{"formula": "Ce2Pt2In", "sg": "P4/mbm", "xc": "DFT-r2SCAN", "modulus of the Ce atomic spin moment with SO coupling [Bohr magnetons]": 0.74}
{"formula": "Na₂InNpCl₈", "sg": "P1̄", "xc": "r2SCAN+rVV10", "modulus of the Np atomic spin moment with SO coupling [Bohr magnetons]": 3.53, "net spin moment μS from a spin-orbit calculation [μB per formula unit]": 3.88}
{"formula": "K₃CrPu₂Te₆", "sg": "C2/m", "xc": "r2SCAN+rVV10", "modulus of the Cr atomic spin moment with SO coupling [Bohr magnetons]": 3.37, "modulus of the Pu atomic spin moment with SO coupling [Bohr magnetons]": 4.77, "net spin moment μS from a spin-orbit calculation [μB per formula unit]": 12.74}
{"formula": "RuTa2O7F", "sg": "Cmmm", "xc": "DFT-r2SCAN", "modulus of the Ru atomic spin moment with SO coupling [Bohr magnetons]": 1.31}
{"formula": "Fe₂NiAu", "sg": "P4mm", "xc": "DFT-r2SCAN", "modulus of the Ni atomic spin moment with SO coupling [Bohr magnetons]": 0.72, "net spin moment μS from a spin-orbit calculation [μB per formula unit]": 6.57}
{"formula": "Mg30CoSnO32", "sg": "P4/mmm", "xc": "r2SCAN+U", "modulus of the Co atomic spin moment with SO coupling [Bohr magnetons]": 2.50}
{"formula": "Mg₂NiSbO₆", "sg": "P2₁/m", "xc": "r2SCAN+U", "modulus of the Ni atomic spin moment with SO coupling [Bohr magnetons]": 1.11, "net spin moment μS from a spin-orbit calculation [μB per formula unit]": 1.00}
{"formula": "Mg₂MnTaO₆", "sg": "P1", "xc": "r2SCAN+U", "modulus of the Mn atomic spin moment with SO coupling [Bohr magnetons]": 3.33, "net spin moment μS from a spin-orbit calculation [μB per formula unit]": 4.00}
{"formula": "KCe₂I₆", "sg": "P3̄1m", "xc": "r2SCAN+U", "modulus of the Ce atomic spin moment with SO coupling [Bohr magnetons]": 1.40}
{"formula": "Ag₂FeSnSe₄", "sg": "Pmn2₁", "xc": "r2SCAN+rVV10", "modulus of the Fe atomic spin moment with SO coupling [Bohr magnetons]": 3.31}
{"formula": "Fr₂CeAgI₆", "sg": "Fm3̄m", "xc": "r2SCAN+U", "modulus of the Ce atomic spin moment with SO coupling [Bohr magnetons]": 1.02, "net spin moment μS from a spin-orbit calculation [μB per formula unit]": 0.99}
{"formula": "K₂NpPuBr₈", "sg": "P1̄", "xc": "r2SCAN+U", "modulus of the Np atomic spin moment with SO coupling [Bohr magnetons]": 3.63, "modulus of the Pu atomic spin moment with SO coupling [Bohr magnetons]": 4.63, "net spin moment μS from a spin-orbit calculation [μB per formula unit]": 8.74}
{"formula": "KAgUCl₆", "sg": "P3̄1c", "xc": "r2SCAN+U", "modulus of the U atomic spin moment with SO coupling [Bohr magnetons]": 1.78, "net spin moment μS from a spin-orbit calculation [μB per formula unit]": 1.90}
{"formula": "K3TlMn2Br9", "sg": "P-3m1", "xc": "r2SCAN+U+rVV10", "modulus of the Tl atomic spin moment with SO coupling [Bohr magnetons]": 0.18, "modulus of the Mn atomic spin moment with SO coupling [Bohr magnetons]": 4.41}
{"formula": "Sc₃I₇Cl", "sg": "Cm", "xc": "r2SCAN+rVV10", "modulus of the Sc atomic spin moment with SO coupling [Bohr magnetons]": 0.22, "net spin moment μS from a spin-orbit calculation [μB per formula unit]": 1.00}
{"formula": "ThPuS₂", "sg": "R3̄m", "xc": "DFT-r2SCAN", "modulus of the Pu atomic spin moment with SO coupling [Bohr magnetons]": 4.69}
{"formula": "Ac₂PuO₆", "sg": "Pnnm", "xc": "r2SCAN+U", "modulus of the Pu atomic spin moment with SO coupling [Bohr magnetons]": 1.85, "net spin moment μS from a spin-orbit calculation [μB per formula unit]": 1.88}
{"formula": "KLiPuCl5", "sg": "C2/c", "xc": "r2SCAN+rVV10", "modulus of the Pu atomic spin moment with SO coupling [Bohr magnetons]": 4.55, "net spin moment μS from a spin-orbit calculation [μB per formula unit]": 4.86}
{"formula": "K₅OsO₆", "sg": "C2/m", "xc": "DFT-r2SCAN", "modulus of the Os atomic spin moment with SO coupling [Bohr magnetons]": 0.35}
{"formula": "RbLiNpCl₅", "sg": "C2/c", "xc": "r2SCAN+rVV10", "modulus of the Np atomic spin moment with SO coupling [Bohr magnetons]": 3.55}
{"formula": "Na₃Tl₃VI₈", "sg": "R3̄m", "xc": "r2SCAN+U+rVV10", "modulus of the V atomic spin moment with SO coupling [Bohr magnetons]": 2.73}
{"formula": "Ni2RhI6", "sg": "C2/m", "xc": "r2SCAN+U+rVV10", "modulus of the Ni atomic spin moment with SO coupling [Bohr magnetons]": 1.51, "modulus of the Rh atomic spin moment with SO coupling [Bohr magnetons]": 0.65}
{"formula": "Fe₃SnGe", "sg": "R3̄m", "xc": "DFT-r2SCAN", "modulus of the Fe atomic spin moment with SO coupling [Bohr magnetons]": 2.56, "modulus of the Ge atomic spin moment with SO coupling [Bohr magnetons]": 0.16, "net spin moment μS from a spin-orbit calculation [μB per formula unit]": 7.07}
{"formula": "WP₂O₇", "sg": "Pa3̄", "xc": "r2SCAN+U", "modulus of the W atomic spin moment with SO coupling [Bohr magnetons]": 0.94}
{"formula": "NaGdCoWO₆", "sg": "P2₁", "xc": "r2SCAN+U", "modulus of the Gd atomic spin moment with SO coupling [Bohr magnetons]": 6.83, "modulus of the Co atomic spin moment with SO coupling [Bohr magnetons]": 2.61}
{"formula": "UCr5P3", "sg": "P21/m", "xc": "DFT-r2SCAN", "modulus of the U atomic spin moment with SO coupling [Bohr magnetons]": 1.75}
{"formula": "W₂Co₃Si", "sg": "P6₃/mmc", "xc": "DFT-r2SCAN", "modulus of the Co atomic spin moment with SO coupling [Bohr magnetons]": 0.25, "net spin moment μS from a spin-orbit calculation [μB per formula unit]": 0.85}
{"formula": "Sr2YNpO6", "sg": "P21/c", "xc": "DFT-r2SCAN", "modulus of the Np atomic spin moment with SO coupling [Bohr magnetons]": 1.68}
{"formula": "UAm₂N₄", "sg": "Pbam", "xc": "DFT-r2SCAN", "modulus of the U atomic spin moment with SO coupling [Bohr magnetons]": 0.19, "modulus of the Am atomic spin moment with SO coupling [Bohr magnetons]": 5.21, "modulus of the N atomic spin moment with SO coupling [Bohr magnetons]": 0.14, "net spin moment μS from a spin-orbit calculation [μB per formula unit]": 11.64}
{"formula": "KPu₄S₈", "sg": "C2/m", "xc": "r2SCAN+rVV10", "modulus of the Pu atomic spin moment with SO coupling [Bohr magnetons]": 3.99, "net spin moment μS from a spin-orbit calculation [μB per formula unit]": 16.37}
{"formula": "MnAu6In2", "sg": "P42/mnm", "xc": "DFT-r2SCAN", "modulus of the Mn atomic spin moment with SO coupling [Bohr magnetons]": 4.21}
{"formula": "MnIr₅Ga₄", "sg": "P4/mmm", "xc": "DFT-r2SCAN", "modulus of the Mn atomic spin moment with SO coupling [Bohr magnetons]": 3.91}